DFT results

formula & method & relative coherence contribution to the lattice thermal conductivity at 300 K (BTE, r2SCAN) [%] & ratio of maximum to minimum directional lattice thermal conductivity at 300 K from the Boltzmann transport equation with the r2SCAN functional & lowest directional κ_L at 300 K (r2SCAN, phonon BTE) [W m⁻¹ K⁻¹] & r2SCAN BTE mode-averaged phonon linewidth normalized by frequency at 300 K [%] & r2SCAN BTE lattice thermal conductivity at 300 K, averaged over x, y and z [W m⁻¹ K⁻¹] \\
\hline
orthorhombic silver indium sulfide & Boltzmann equation in r2SCAN & 11.51 & 1.17 & 0.82 & 2.92 & 0.88 \\